Simulation summary

Task: estimate the DFT (r2SCAN) result for LiAuS (Fddd, No. 70).
Answer: total magnetic moment 0.00 μB per formula unit

Q: What does r²SCAN+rVV10 give for LaYNi4 (F-43m, No. 216)?
A: The total spin moment is 0.00 μB per formula unit.

Q: What does DFT (PBEsol) give for MnCoTi2O6 (R3, No. 146) (remark: not the ground state)?
A: The magnetic moment per formula unit is 7.12 μB.

Q: What does r²SCAN+rVV10 give for Hg2SiTe4 (I-4, No. 82)?
A: The total spin moment is 0.00 μB per formula unit.

Task: estimate the DFT (r2SCAN) result for L12 Ni3Pd (Pm-3m, No. 221).
Answer: magnetic moment 2.66 μB per formula unit

Task: estimate the DFT (r2SCAN) result for Cu6Al19Se32 (Cm) (remark: the magnetic order is undecided).
Answer: net moment 0.85 μB/formula unit

Task: estimate the DFT (r2SCAN) result for K2LaO(AsO4) (Ima2).
Answer: net magnetic moment 0.00 μB/formula unit

Task: estimate the DFT (r2SCAN) result for Zr6Ti12TaSbO40 (P2, No. 3).
Answer: total magnetic moment per formula unit 0.00 μB

Q: What does DFT (PBE) give for C15 CaAl2 (Fd-3m)?
A: The magnetic moment is 0.00 μB per formula unit.

Q: What does r²SCAN+rVV10 give for AgCl (P4/nmm, No. 129)?
A: The total spin moment is 0.00 μB/formula unit.

Task: estimate the DFT (r2SCAN) result for LiMnOF2 (C2/c) (remark: another spin order may be lower).
Answer: magnetic moment per formula unit 4.00 μB

Task: estimate the DFT (PBE) result for MgCu3O4 (P-43m, No. 215) (remark: another spin order may be lower).
Answer: net moment per formula unit 2.67 μB

Q: What does HSE03 give for Cr2Cl5 (C2/c, No. 15) (remark: another spin order may be lower)?
A: The total spin moment is 7.0 μB per formula unit.

Q: What does DFT (r2SCAN) give for FeAgAl2 (Pmmn)?
A: The total spin moment is 0.00 μB/formula unit.

Q: What does r²SCAN+rVV10 give for AgCu2Se2 (P2_1/m, No. 11)?
A: The net magnetic moment is 0.00 μB/formula unit.

Q: What does optB88-vdW give for HfMo2VO8 (P-4m2) (remark: another spin order may be lower)?
A: The total magnetic moment per formula unit is 1.64 μB.